Calculated properties

According to r2SCAN with HSE06 band edges, the arsenic self-interstitial (As_i) in LiAsF6 (R-3) (in the growth that favours it most) (remark: further charges may be stable) has a defect formation energy with E_F halfway between the VBM and CBM of 1.53 eV.
According to DFT (r2SCAN), the (010) surface of P2O5 (Fdd2) (ending in O over P, from the bulk band edges) has a surface electron affinity (EA) of 5.4 eV.
According to DFT (r2SCAN), ZnAlPS (R3m) (at 300 K) has a frequency below which phonons contribute 50% of κ_L in 100 nm grains of 105 cm-1 and a frequency below which phonons contribute 90% of κ_L in 100 nm grains of 233 cm-1.
At the DFT (PBEsol) level, Ti7InN2 (Fm-3m) shows a softest optical mode frequency at q = 0 (negative if unstable) of 94.95 cm-1.